DFT results

Pb₄GdSb₃O₁₃ (R3m), antimony-121 Mössbauer spectra by r²SCAN => Sb Mössbauer shift δ (w.r.t. InSb) 8.24 mm/s, antimony nuclear quadrupole coupling e²Qq 5.42 mm/s, principal EFG component Vzz at the Sb site -12.4 ×10²¹ V/m², EFG asymmetry parameter η at the Sb site 0.04
Fr₂Tl₃Sb (C2/c), antimony-121 Mössbauer spectra by r²SCAN => Sb Mössbauer shift δ (w.r.t. InSb) -0.88 mm/s, antimony nuclear quadrupole coupling e²Qq 7.19 mm/s, principal EFG component Vzz at the Sb site -16.4 ×10²¹ V/m², EFG asymmetry parameter η at the Sb site 0.77